Simulation summary

Compound & Space group & Case & Method & Remark & Result \\
\hline
CaMgSbI & - & freestanding sheet, bilayer, parallel stacking, I over Sb & rVV10 & - & interlayer binding energy Eb of the two sheets 0.237 J/m2 \\
rock-salt ThC & Fm-3m & (001) surface, 5.3 Å film & GGA-PBEsol & - & specific surface energy 0.85 J/m2 \\
Sr2NiZn3Ga4 intermetallic & C222, No. 21 & Hg_Ga (site 1 of 3), substituted fraction x = 1/12 & r²SCAN & - & cell length a 6.149 Å; unit-cell parameter b 6.140 Å; lattice constant c 10.49 Å; average nearest-neighbor distance at the 4-coordinate dopant site 2.704 Å; atomic volume change ΔΩ/Ω0 1.270 % \\
Sc2Mg3Cu4 intermetallic & P-3m1, No. 164 & - & r²SCAN & metallic, and in good metals electrons carry most of the heat & B/G ratio 2.16; vl 5.20 km/s; speed of sound (transverse waves) 2.79 km/s; Debye-averaged speed of sound 3.11 km/s; characteristic Debye temperature Θ 363 K; κ_min 0.92 W/m·K \\
Y4C7 (yttrium carbide) & P21/c, No. 14 & Al_C, Wyck. 4e, frac. coords [0.3, 0.65, 0.24] & r2SCAN with HSE06 band edges & - & zero-phonon line for electron capture in charge state 0 0.85 eV; Franck-Condon shift dFC for capture of an electron by a center of charge 0 0.32 eV; mean energy of the phonons coupled to electron capture by a center of charge 0 51 meV; Huang–Rhys factor (lower bound) for electron capture in the 0 charge state 6.3; configuration-coordinate crossing-point barrier for electron capture by the 0 charge state 0.22 eV; emission maximum assuming radiative electron capture by a center of charge 0 0.53 eV \\
(2 0 -1)-oriented KTeOF3 surface & P21, No. 4 & terminated by half a layer of F over K, Te, half a layer of F and O2F2, from the bulk band edges & r²SCAN & - & surface ionization potential 7.22 eV \\
GaBN2 & P-6m2, No. 187 & at 2 GPa & r2SCAN+D4 & - & average volume per atom 11.9 Å³ per atom \\
Bi3Sb2S2 & C2/m & - & PET-OMAD-S (machine-learned potential) & - & heat of formation -0.10 eV per atom \\
LaScCo4B4 (lanthanum scandium cobalt boride) & P4/mmm, No. 123 & - & r²SCAN & - & PDOS(EF) of lanthanum 5d orbitals per eV per atom of La 0.46; PDOS(EF) of lanthanum 4f orbitals per eV per atom of La 0.075; PDOS(EF) of scandium 3d orbitals per eV per atom of Sc 0.27; PDOS(EF) of cobalt 3d orbitals per eV per atom of Co 0.35; PDOS(EF) of boron 2p orbitals per eV per atom of B 0.15 \\
BeZn3STe3 & R3m, No. 160 & - & MACE-MPA-0 (machine-learned potential) & - & frequency of the lowest Γ-point optical mode (negative values denote imaginary frequencies) 34.44 cm^-1 \\
Ag2InBSe4 & I-4, No. 82 & - & r²SCAN & - & no 2.869; n (E ∥ c) 2.848 \\
ZnAuF5 & P-1 & - & r²SCAN & - & mean phonon frequency ⟨ω⟩ for Zn atoms 189 cm^-1; mean phonon frequency ⟨ω⟩ for Au atoms 146 cm^-1; mean phonon frequency ⟨ω⟩ for F atoms 305 cm^-1 \\
Zr4MoGa3 intermetallic & I4/mcm, No. 140 & - & r²SCAN & - & N(E) within ~0.4 eV of EF 0.865 states/eV per atom \\
Sr2Zn3Al4Si (strontium zinc aluminum silicide) & P-4m2, No. 115 & - & r²SCAN & - & imaginary part of the dielectric constant due to interband transitions at 0.5 eV 75; imaginary part of the dielectric constant due to interband transitions at 0.75 eV 49; imaginary part of the dielectric constant due to interband transitions at 1 eV 23; imaginary part of the dielectric constant due to interband transitions at 1.25 eV 16; imaginary part of the dielectric constant due to interband transitions at 1.5 eV 15; imaginary part of the dielectric constant due to interband transitions at 2 eV 27 \\
C6H6N4S2 & P21/c & - & r2SCAN+rVV10 & - & carbon 2p occupation number per atom 2.5; occupied C 2p band center relative to the valence band maximum -5.94 eV; hydrogen 1s occupation number per atom 0.5; occupied H 1s band center relative to the valence band maximum -8.20 eV; nitrogen 2p occupation number per atom 3.9; occupied N 2p band center relative to the valence band maximum -5.51 eV \\
ordered ZrS1.75Te0.25 & R3m, No. 160 & - & r²SCAN & - & frequency of the lowest Γ-point optical mode (negative values denote imaginary frequencies) 57.16 cm^-1 \\